DFT (r2SCAN) gives Zn2Ba6P in P2_1/c a Ba–P nearest-neighbor distance of 3.12 Å and a Ba–Zn nearest-neighbor distance of 3.49 Å.
r2SCAN+U gives Pd3NiAg3O8 in C2/m a Pd–O nearest-neighbor distance of 2.02 Å, a Ni–O nearest-neighbor distance of 2.05 Å and an Ag–O nearest-neighbor distance of 2.37 Å.
DFT (r2SCAN) gives Pt6GaSi in I-42m a Pt–Si nearest-neighbor distance of 2.40 Å and a Pt–Ga nearest-neighbor distance of 2.53 Å.
r2SCAN+U+rVV10 gives Fr3Co2Br8 in R-3m a Co–Br nearest-neighbor distance of 2.37 Å and a Fr–Br nearest-neighbor distance of 3.62 Å.
DFT (r2SCAN) gives AlInAuCa in Cmc2_1 an Au–Al nearest-neighbor distance of 2.70 Å, an Au–In nearest-neighbor distance of 2.79 Å and a Ca–Au nearest-neighbor distance of 3.04 Å.
DFT (r2SCAN) predicts that HfLaB4 in P6/mmm has a first-neighbor distance r(B–B) of 1.85 Å, a Hf–B nearest-neighbor distance of 2.51 Å and a La–B nearest-neighbor distance of 2.93 Å.
r2SCAN+U predicts that Ba2Cu2AlF11 in P32 has an Al–F nearest-neighbor distance of 1.77 Å, a Cu–F nearest-neighbor distance of 1.88 Å and a Ba–F nearest-neighbor distance of 2.67 Å.
r2SCAN+rVV10 predicts that Rb2SbBr5 in I4mm has a Sb–Br nearest-neighbor distance of 2.51 Å and a Rb–Br nearest-neighbor distance of 3.62 Å.
DFT (r2SCAN) predicts that InZn3Ag4Ba2 in P-4m2 has an Ag–Zn nearest-neighbor distance of 2.66 Å, an Ag–In nearest-neighbor distance of 2.79 Å and a Ba–Ag nearest-neighbor distance of 3.50 Å.
DFT (r2SCAN) gives Co5Si in Cmmm a first-neighbor distance r(Co–Co) of 2.44 Å and a Co–Si nearest-neighbor distance of 2.47 Å.
DFT (r2SCAN) gives CuYLaSi3 in Fmmm a Cu–Si nearest-neighbor distance of 2.25 Å, an Y–Si nearest-neighbor distance of 3.13 Å and a La–Si nearest-neighbor distance of 3.17 Å.
DFT (r2SCAN) gives MoSc2Sr3O9 in C2/m a Mo–O nearest-neighbor distance of 1.90 Å, a Sc–O nearest-neighbor distance of 1.97 Å and a Sr–O nearest-neighbor distance of 2.50 Å.
DFT (r2SCAN) gives ScAuAl4Ge2 in R-3m an Au–Al nearest-neighbor distance of 2.54 Å, an Al–Ge nearest-neighbor distance of 2.56 Å and a Sc–Ge nearest-neighbor distance of 2.87 Å.
r2SCAN+rVV10 gives RuTlCsCl6 in P312 a Ru–Cl nearest-neighbor distance of 2.35 Å, a Tl–Cl nearest-neighbor distance of 2.73 Å and a Cs–Cl nearest-neighbor distance of 3.41 Å.
r2SCAN+U predicts that PdCuCsF5 in Imma has a Cu–F nearest-neighbor distance of 1.94 Å, a Pd–F nearest-neighbor distance of 1.97 Å and a Cs–F nearest-neighbor distance of 2.91 Å.
DFT (r2SCAN) predicts that AmPuBa2O6 in Fm-3m has a Pu–O nearest-neighbor distance of 2.19 Å, an Am–O nearest-neighbor distance of 2.20 Å and a Ba–O nearest-neighbor distance of 3.11 Å.